DFT results

r2SCAN+D3(BJ) predicts that C5H6N2O5 in P-1 (remark: doubtful) has an effective mass of electrons of 6.05 m0.

r²SCAN predicts that YTaBi₂O₈ (yttrium tantalum bismuth oxide) in Imm2 has an effective mass of electrons of 0.69 m0.

r²SCAN predicts that Li₃UV₂S₆ (lithium uranium vanadium sulfide) in C2/m has an effective mass of electrons of 3.60 m0.

r2SCAN+rVV10 gives Ba₅IrBr₅ (barium iridium bromide) in C2/m an effective mass of electrons of 2.90 m0.

GGA-PBEsol gives In₅AlP₆ (indium aluminum phosphide) in Pm (under biaxial strain of +2.25% in the (010) plane, other dimensions fixed) an effective mass of electrons of 0.06 m0.

r²SCAN predicts that Zn₂ZrO₄ (zinc zirconium oxide) in C2/m has an effective mass of electrons of 0.39 m0.

HSE06+D3(BJ) predicts that VS₂H in R3m (lattice fixed to that of TaS₂H) has an effective mass of electrons of 1.24 m0.

r²SCAN gives lithium niobate (LiNbO₃) in P4mm an effective mass of electrons of 0.55 m0.